K2CeYS4 in P2/m | r2SCAN+rVV10 | volume 27 Å³/atom
PdSnSb in P21/c | r2SCAN | shear modulus 38.7 GPa | Young's modulus 101 GPa | Poisson ratio 0.31 | density 8.36 g/cm³ | hydrostatic bulk modulus 85.3 GPa | universal anisotropy index 1.9
C17H17ClN2O3 in P-1 | r2SCAN+rVV10 | electron density of states mass 12 m_e | effective density of conduction states at 300 K 1.1e+21 per cm³ | distance to the next conduction band 0.00 eV | hole mass 6.6 m_e | hole density of states mass 5.5 m_e | effective density of valence states at 300 K 3.3e+20 per cm³
Sr2PtAl in R3m | r2SCAN+rVV10 | shear modulus 6.9 GPa | Young's modulus 19.1 GPa | Poisson ratio 0.39 | density 4.92 g/cm³ | hydrostatic bulk modulus 26.6 GPa | universal anisotropy index 2.0